Simulation summary

Calculations on Tl2Ba3O5Se (P4/mmm, #123) with r²SCAN yield a unit cell volume (Z = 1) of 222.2 Å³.
Calculations on NiMo2W3 (Amm2, #38) with EAM (force field) yield a volume of the conventional unit cell (Z = 2) of 184.2 Å³ and a volume per atom of 15.35 Å³.